Calculated properties

AsPt<sub>5</sub>Ti (space group P4/mmm) | r²SCAN | electrons per atom (filled shells, As 4p) 3.5 | band centre from the Fermi level (filled shells, As 4p) -5.84 eV